formula	space group	method	Zr-4d N(EF) per eV per Zr atom	Zn-3d N(EF) per eV per Zn atom	Al-3p N(EF) per eV per Al atom
Zr3Zn2Al	Cmmm	r2SCAN	0.94	0.009	0.13